Computed values

ZnAl2Se2S2 (space group C2)
functional: DFT-r2SCAN
cell volume: 315.4 Å³
number of formula units Z: 2
volume per atom: 22.53 Å³

ZnCdSn3O8 (space group Cm)
functional: AM05
unit cell volume (26 atoms): 342.3 Å³

RbCoFeF₇ (rubidium cobalt iron fluoride) (space group Pc, monoclinic)
functional: r²SCAN+U
cell volume (20 atoms): 283.6 Å³

La2O2(SO4) (space group C2/c)
functional: r²SCAN+rVV10
unit cell volume (Z = 4): 489.2 Å³

Li₁₂Mo₅O₂₄As (space group P1, triclinic)
functional: DFT-r2SCAN
unit cell volume: 557.3 Å³
number of formula units Z: 1

BaCaMo₂O₈ (barium calcium molybdenum oxide) (space group I4̄, tetragonal)
functional: PBEsol+U
volume of the conventional unit cell: 349.0 Å³
number of atoms in the cell: 24
volume per atom: 14.54 Å³

MoGe₃P₅ (space group P1̄, triclinic)
functional: r²SCAN+rVV10
cell volume V (18 atoms): 326.3 Å³

ytterbium dichloride (space group Pbca, orthorhombic)
functional: DFT-PBEsol
unit cell volume (Z = 8): 571.9 Å³

CsPt2ScTe6 (space group P-31m)
functional: r²SCAN+rVV10
conventional cell volume (Z = 1): 368.8 Å³

In₄Ga₄P₅As₃ (space group Pmm2, orthorhombic)
functional: PET-OMat-S (machine-learned potential)
volume of the conventional unit cell: 394.9 Å³
number of atoms in the cell: 16
volume per atom: 24.68 Å³

Cu8P (space group I4/mmm)
functional: DFT-r2SCAN
cell volume V (Z = 2): 208.2 Å³
volume per atom: 11.57 Å³

intermetallic LaRh₅ (space group P6/mmm, hexagonal)
functional: vdW-DF2
unit cell volume (6 atoms): 116.3 Å³

Pb2Sn4Se3Te3 (space group P2/m)
functional: LAK
unit cell volume: 394.0 Å³
number of formula units Z: 1
volume per atom: 32.83 Å³

CoZnSi (space group P21/m)
functional: DFT-PBEsol
unit cell volume (Z = 2): 79.83 Å³

Sc₂Ir₆B (scandium iridium boride) (space group Fm3̄m, cubic)
functional: DFT-r2SCAN
volume of the conventional unit cell: 514.1 Å³
number of formula units Z: 4

ZrPtNi2Pd2 (space group Imm2)
functional: DFT-PBEsol
conventional cell volume (Z = 2): 170.3 Å³
volume per atom: 14.19 Å³

intermetallic IrNiCuAl₃ (space group P4mm, tetragonal)
functional: DFT (LDA)
unit cell volume (Z = 1): 74.40 Å³
volume per atom: 12.40 Å³

CdHg₂Zn₂Te₅ (cadmium mercury zinc telluride) (space group I4̄m2, tetragonal)
functional: DFT-r2SCAN
conventional cell volume: 650.9 Å³
number of formula units Z: 2

CaCH2O3Cl (space group C2/m)
functional: DFT-PBEsol
cell volume V: 369.7 Å³
number of formula units Z: 4

Ti₃CrC₄ (titanium chromium carbide) (space group I4/mmm, tetragonal)
functional: DFT-r2SCAN
cell volume V (Z = 2): 156.6 Å³

C54-titanium disilicide
functional: DFT (LDA)
cell volume V (24 atoms): 323.4 Å³

GeSi₇ (space group P4̄3m, cubic)
functional: DFT-PBEsol
unit cell volume: 162.6 Å³
number of formula units Z: 1

BaSrTc2O6 (space group P4/mmm)
functional: DFT-r2SCAN
volume of the conventional unit cell: 127.7 Å³
number of formula units Z: 1

ScGaO3 (space group R32)
functional: DFT-r2SCAN
cell volume V (hexagonal axes, Z = 6): 320.0 Å³

ScInN2 (space group C2/m)
functional: DFT-PBEsol
unit cell volume: 286.1 Å³
number of atoms in the cell: 24

Ta₃Ge₂C₂ (space group P3̄m1, trigonal)
functional: DFT-r2SCAN
conventional cell volume: 99.05 Å³
number of atoms in the cell: 7

SrNbAsO6 (space group P312)
functional: DFT-r2SCAN
unit cell volume: 121.8 Å³
number of formula units Z: 1
volume per atom: 13.53 Å³

MnCd₂PN₄ (space group Fmm2, orthorhombic)
functional: DFT-r2SCAN
unit cell volume: 399.2 Å³
number of atoms in the cell: 32
volume per atom: 12.48 Å³

ZrAs₂O₅ (space group P1̄, triclinic)
functional: r²SCAN+rVV10
volume of the conventional unit cell: 211.2 Å³
number of atoms in the cell: 16
volume per atom: 13.20 Å³

CsTiCl₄ (cesium titanium chloride) (space group Cmcm, orthorhombic)
functional: r²SCAN+U+rVV10
cell volume (Z = 4): 739.2 Å³

B1 chromium(III) nitride
functional: AM05
volume of the conventional unit cell: 67.20 Å³
number of atoms in the cell: 8

ordered Ta₂Se₀.₅S₀.₅ (space group P4mm, tetragonal)
functional: PBE+D3(BJ)
unit cell volume: 103.1 Å³
number of atoms in the cell: 6